{"formula": "trigonal K3 O8 Tm1 V2", "sg": "P3̄m1", "xc": "r2SCAN", "remark": "without LO-TO splitting", "highest zone-center phonon [cm⁻¹]": 967}
{"formula": "monoclinic La3 Te6 Y1", "sg": "P2₁/c", "xc": "r2SCAN+rVV10 shifted to the HSE06 gap", "refractive index at 589 nm (at 19° from a)": 3.45, "refractive index at 589 nm (at 14° from c)": 3.49, "refractive index at 589 nm (along b)": 3.66}
{"formula": "monoclinic Cd1 Hg1 Mg1 Te3", "sg": "Cm", "xc": "r2SCAN", "remark": "without LO-TO splitting", "highest zone-center phonon [cm⁻¹]": 248}
{"formula": "monoclinic Co1 Ge1 Pt1", "sg": "P2₁/m", "xc": "r2SCAN", "calculated band gap with spin-orbit coupling [eV]": 0.00}
{"formula": "orthorhombic Al2 Ba3", "sg": "Cmmm", "xc": "r2SCAN", "bulk modulus [GPa]": 18}
{"formula": "Be/AlGaN₂ (0001̄) stack", "xc": "r2SCAN", "interface energy [J/m²]": -0.38}
{"formula": "hexagonal Cu1 Zn7", "sg": "P6̄m2", "xc": "r2SCAN", "permittivity at 633 nm (ε1)": -4.9, "permittivity at 633 nm (ε2)": 51}
{"formula": "rhombohedral Bi12 Nb1 Rh3", "sg": "R3̄", "case": "double counting: fixed, bands: r2scan, kelvin: 600", "xc": "r2SCAN+DMFT at 600 K with a fixed double counting, paramagnetic", "paramagnet's gap by DMFT [eV]": 0.0, "mass enhancement by DMFT": 1.20, "electronic heat capacity coefficient γ by DMFT, per formula unit [mJ/(mol K²)]": 22.8, "paramagnet's largest lasting local moment along one axis by DMFT [μB]": 0.63, "largest instantaneous local moment along one axis by DMFT [μB]": 1.83}